r2SCAN gives LiZrAs (lithium zirconium arsenide) (space group P4/nmm) a shear modulus of 59 GPa and a Young's modulus of 145 GPa.
r2SCAN+rVV10 gives the P63/mmc Ti2AlN(10-10)/Pbcn W2C(101) interface a work of separation of 3.56 J/m², a shortest distance across of 1.97 Å and a contact potential of -0.27 eV.
r2SCAN + SOC predicts that n-type conduction in ordered Mg0.5Cd0.5Te (space group I-42d) has a highest power factor over relaxation time (with a coefficient of at least 100 microvolt per K, 900 K) of 7.7 ×10¹⁰ W/(m K² s).
r2SCAN+U and HSE06 predicts that Ba3CrZr2O9 (barium chromium zirconium oxide) (space group C2/m) has a strongest infrared line of 135 cm-1, a strongest infrared line's intensity of 3161 km/mol, a total infrared intensity of 23517 km/mol and a highest polar longitudinal frequency of 791 cm-1.
r2SCAN+U gives BaV4O9 (space group P2/c) an energy above hull of 7 meV/atom and a density of 4.79 g/cm³.
r2SCAN predicts that LaMg2As2 (space group P-3m1) has a bulk modulus of 66 GPa.
r2SCAN+rVV10 predicts that C14H20O6 (space group P-1) has a shear modulus of 4.6 GPa, a Young's modulus of 12.2 GPa, a Poisson ratio of 0.32, a density of 1.34 g/cm³, a hydrostatic bulk modulus of 11.3 GPa and a universal anisotropy index of 3.2.
r2SCAN+rVV10 gives MnNpSe4 (manganese neptunium selenide) (space group P2/m) a mean electron mass of 0.56 electron masses.
r2SCAN predicts that AgAuS4 (silver gold sulfide) (space group P2/c) has an electron mass (at 6° from a) of 0.29 m_e, an electron mass (at 6° from the normal to the ab plane) of 0.47 m_e and an electron mass (along b) of 0.93 m_e.
AM05 predicts that KMg4P3 (potassium magnesium phosphide) (space group P4/mmm) has a lowest optical phonon at the zone centre (negative if imaginary) of 36.60 cm⁻¹.
r2SCAN+rVV10 gives Ag2Al2Te3Se (space group C2) a percent change of axes for 1 percent of volume (a) of 0.36, a percent change of axes for 1 percent of volume (b) of 0.30 and a percent change of axes for 1 percent of volume (c) of 0.33.
r2SCAN predicts that intermetallic LaSc2Ag2Sn2 (space group R-3m) has a volume of 24.0 Å³ per atom.
r2SCAN+rVV10 predicts that BaUTe6 (space group P21/c) has a mean electron mass of 2.40 electron masses.
r2SCAN predicts that Ta5Te4 (tantalum telluride) (space group I4/m) (remark: doubtful: it relaxed to a cell whose proportions differ from the given one's by over 8%) has an elastic Debye temperature of 185.9 K.
r2SCAN+rVV10 gives CsGdSe2 (space group R-3m) a mean Bader charge (Cs) of 0.77 e, a mean Bader charge (Gd) of 1.88 e and a mean Bader charge (Se) of -1.32 e.
PBEsol predicts that a (100)-oriented surface of Mg2ZnO3 (magnesium zinc oxide) (space group P4/nmm) (9.0 Å film) has a surface energy of 2.06 J/m².
r2SCAN+SOC gives Ta4GaGeC2 (space group P-6m2) a calculated band gap of 0.00 eV.
r2SCAN predicts that orthorhombic NaTaO3 (space group Pnma) has a quadrupole coupling size (Ta) of 137 MHz and a highest NQR line (Ta) of 28.5 MHz.
r2SCAN gives FeCo6Ni (space group Amm2) an energy of formation of 0.02 eV per atom.
PBEsol predicts that intermetallic MgScAuPt (space group P4mm) has an energy of formation of -0.88 eV per atom.
r2SCAN predicts that Ba2IrTaO6 (space group Fm-3m) has a vibrational free energy (50 K) of 59 meV/atom, a vibrational free energy (100 K) of 57 meV/atom, a vibrational free energy (200 K) of 45 meV/atom, a vibrational free energy (298 K) of 26 meV/atom, a vibrational free energy (600 K) of -71 meV/atom and a vibrational free energy (1000 K) of -257 meV/atom.
HSE06 + SOC predicts that the junction between ZnSTe (Te fraction 0.75) and Hg0.125Cd0.875S0.9375Te0.0625, (001) orientation, at the in-plane lattice constant of InP has an electron barrier from the first layer into the second of -1.167 eV, a hole barrier from the first layer into the second of 0.921 eV, a calculated first layer's gap of 1.821 eV and a calculated second layer's gap of 1.574 eV.
r2SCAN+U shifted to the HSE06 gap predicts that Sr2Ni(PO4)2 (space group P21/c) has a refractive index at 589 nm (along b) of 1.66, a refractive index at 589 nm (at 40° from a) of 1.66 and a refractive index at 589 nm (at 47° from c) of 1.67.
r2SCAN gives Y4GeSiC (space group Cmcm) an interband ε2 (3 eV) of 9.8 and an interband ε2 (5 eV) of 7.5.
r2SCAN+rVV10 predicts that C10H14Cl2MnN2O2 (space group P-1) has a Neel temperature of 3.6 K, a mean field temperature of 7.0 K, a Curie Weiss temperature of -7.6 K, a magnon bandwidth of 0.75 meV, a fastest magnon speed of 0.57 km/s and a slowest magnon speed of 0.08 km/s.
r2SCAN predicts that La5In2Ge (lanthanum indium germanide) (space group Pbam) has a nearest neighbours (La–Ge) of 3.09 Å, a nearest neighbours (La–La) of 3.10 Å and a nearest neighbours (La–In) of 3.33 Å.
r2SCAN gives TlNbV2O8 (thallium niobium vanadium oxide) (space group Pnma) an electron mass (along b) of 1.2 m_e, an electron mass (along c) of 3.1 m_e and an electron mass (along a) of 17 m_e.
r2SCAN gives intermetallic MnFe5 (space group Cmmm) a site moments (Mn) of 3.41 μB.
r2SCAN+U predicts that Ca3Mn2SbO9 (space group P-1) has a volume of 11.2 Å³ per atom.
PBEsol predicts that intermetallic FeCu2Au (space group R-3m) has a density of states within about 0.2 eV of the Fermi level of 0.608 states/eV per atom, a mean Fermi velocity of 4.631 10⁵ m/s, a spin polarisation near the Fermi level of -46.73 %, a largest spin moment on one atom of 2.613 μB and an orbital moment of the most magnetic element of 0.083 μB.
r2SCAN+rVV10 with HSE06 band edges gives a substitutional F impurity at the I site (FI) in PtI3 (platinum iodide) (space group C2/c) (site 8f at 0.13 0.43 0.14, in equilibrium with the phases into which the crystal would decompose) a formation energy with Fermi level at valence band top (charge 0) of 0.31 eV, a formation energy with Fermi level at valence band top (charge -1) of 1.91 eV and a formation energy with Fermi level at valence band top (charge -2) of 2.88 eV.
r2SCAN+rVV10 gives Bi4InSe7 (space group P-3m1) a permittivity at 633 nm (ε1) of 17 and a permittivity at 633 nm (ε2) of 13.